| compound | symmetry | functional | result |
|---|---|---|---|
| sarcopside-type nickel phosphate | P21/c | r2SCAN+U | shear modulus 63 GPa; Young's modulus 160 GPa |
| tetragonal Cs2SrH4 | I4/mmm | HSE06 hybrid DFT | lattice constant a 4.833 Å; lattice constant c 15.81 Å; density 3.215 g/cm³; mean distance to the nearest neighbour 2.625 Å |
| monoclinic Sr4GeSeI2 | P2/m | r2SCAN meta-GGA | mean electron effective mass 0.35 electron masses |
| L21 MnCo2Al | - | optB88-vdW | density of states within about 0.2 eV of the Fermi level 0.534 states/eV per atom; mean Fermi velocity 1.614 10⁵ m/s; spin polarisation near the Fermi level 84.66 %; shear modulus (Hill average) 100.9 GPa; Young's modulus (Hill average) 258.5 GPa; elastic constant C11 272.8 GPa |